Simulation summary

HSE06 + SOC gives rhombohedral CdIn₄P₄Se (R3m) an intrinsic S_aa(900 K) of -488 μV K⁻¹ and an intrinsic c-axis thermopower at 900 K of -661 μV K⁻¹.
r²SCAN predicts that Tm2CuB4O10 (P21/c) has a C46 of -2.4 GPa.
r²SCAN predicts that orthorhombic Sc₂PtSi₃ (Fmmm) has a bulk elastic modulus of 123 GPa.
r²SCAN predicts that tetragonal Ag₆ZnIn₂ (P4₂/mnm) has a per-atom electron population of the occupied Ag(4d) states of 9.8, a mean energy of the filled silver 4d states measured from the Fermi level of -5.17 eV, a per-atom electron population of the occupied Zn(3d) states of 10, a mean energy of the filled zinc 3d states measured from the Fermi level of -7.81 eV, a per-atom electron population of the occupied In(5s) states of 1.4 and a mean energy of the filled indium 5s states measured from the Fermi level of -6.06 eV.
r²SCAN gives C14 Laves phase NbCo₂ a bulk elastic modulus of 188 GPa.
r²SCAN gives tetragonal Mn₃Fe₂CoNi₃ (P4mm) a bulk elastic modulus of 159 GPa.
PBEsol+U predicts that alpha-manganese(II) telluride has a frequency of the most intense IR-active phonon of 137 cm-1, an absolute infrared intensity of the most intense band of 385 km/mol, a total IR intensity of 572 km/mol and a highest polar LO phonon frequency of 187 cm-1.
r²SCAN gives triclinic UH₈C₆O₆ (P1̄) a magnetic moment of 0.00 μ_B/atom.